DFT results

According to rev-vdW-DF2, cubic barium zirconate has a unit cell volume (5 atoms) of 74.81 Å³. At the PET-OMat-S (machine-learned potential) level, tetragonal Fe$_{5}$PtNi$_{4}$ (space group P4/mmm, No. 123) shows a unit cell volume (Z = 1) of 118.3 Å³ and a volume per atom of 11.83 Å³. At the r²SCAN level, AgScO2 (space group R-3m) shows a unit cell volume (hexagonal axes) of 150.4 Å³, a number of formula units Z of 3 and a volume per atom of 12.53 Å³. According to r2SCAN+D4, trigonal ZrNb$_{2}$Te$_{6}$ (space group P$\bar{3}$1m, No. 162) has a unit cell volume of 257.5 Å³, a number of formula units Z of 1 and a volume per atom of 28.61 Å³. At the r2SCAN+rVV10 level, AgSb2Te4 (space group R-3m) shows a unit cell volume (hexagonal axes, 21 atoms) of 627.5 Å³. According to GGA-PBEsol, SrPt2Cd3 (space group P6/mmm) has a unit cell volume (6 atoms) of 128.4 Å³. According to MACE-MPA-0 (machine-learned potential), tetragonal Ca$_{3}$HfMoO$_{7}$ (space group I4mm, No. 107) has a unit cell volume of 330.2 Å³ and a number of atoms in the cell of 24. At the r2SCAN+rVV10 level, hexagonal Pa$_{3}$TiSb$_{5}$ (space group P6$_{3}$/mcm, No. 193) shows a unit cell volume of 448.2 Å³ and a number of atoms in the cell of 18. According to r2SCAN+U, orthorhombic Mn$_{2}$HfTaO$_{8}$ (space group Cmmm, No. 65) has a unit cell volume of 265.0 Å³ and a number of atoms in the cell of 24. According to HSE, monoclinic Mg$_{4}$ZnHgO$_{6}$ (space group C2/m, No. 12) has a unit cell volume of 247.3 Å³, a number of formula units Z of 2 and a volume per atom of 10.30 Å³. According to r²SCAN, tetragonal Hf$_{4}$PtAl (space group I422, No. 97) has a unit cell volume (Z = 2) of 237.6 Å³. At the r²SCAN level, MgMn2Pd5 (space group I4/mmm) shows a unit cell volume of 240.3 Å³ and a number of atoms in the cell of 16. According to GGA-PBEsol, monoclinic Y$_{4}$Te$_{3}$S$_{4}$ (space group C2/m, No. 12) has a unit cell volume (Z = 2) of 587.0 Å³. At the HSE06+D3 level, monoclinic TlBi$_{5}$B$_{10}$O$_{24}$ (space group Pc, No. 7) shows a unit cell volume (80 atoms) of 913.6 Å³. According to GGA-PBEsol, PtCoNiSi6 (space group P3m1) has a unit cell volume of 123.8 Å³ and a number of formula units Z of 1. At the r2SCAN+U level, rhombohedral BeCrF$_{6}$ (space group R$\bar{3}$, No. 148) shows a unit cell volume (hexagonal axes) of 238.3 Å³, a number of atoms in the cell of 24 and a volume per atom of 9.930 Å³. At the GGA-PBEsol level, orthorhombic In(SH)S (space group Pmn2$_{1}$, No. 31) shows a unit cell volume of 145.0 Å³ and a number of atoms in the cell of 8. At the SG4 level, rhombohedral Nb$_{5}$Ga$_{2}$C$_{3}$ (space group R$\bar{3}$m, No. 166) shows a unit cell volume (hexagonal axes, 30 atoms) of 404.5 Å³. According to r2SCAN+D3, SrCd2Br3Cl3 (space group P31m) has a unit cell volume of 262.3 Å³ and a number of atoms in the cell of 9. At the r²SCAN level, RuPdSi (space group P4/nmm) shows a unit cell volume of 88.83 Å³, a number of atoms in the cell of 6 and a volume per atom of 14.80 Å³. According to r2SCAN+rVV10, orthorhombic C$_{6}$H$_{9}$FO$_{4}$ (space group P2$_{1}$2$_{1}$2$_{1}$, No. 19) has a unit cell volume (Z = 4) of 676.8 Å³. According to GGA-PBEsol, tetragonal Ba$_{2}$TiTaO$_{6}$ (space group P4/mmm, No. 123) has a unit cell volume (Z = 1) of 131.3 Å³. According to r2SCAN+rVV10, tetragonal ordered In$_{0.8}$Ga$_{0.2}$N (space group P4$_{2}$/mnm, No. 136) has a unit cell volume of 607.2 Å³ and a number of atoms in the cell of 40. According to SCAN+rVV10, Rh2In3 (space group P-3m1) has a unit cell volume of 94.02 Å³ and a number of atoms in the cell of 5.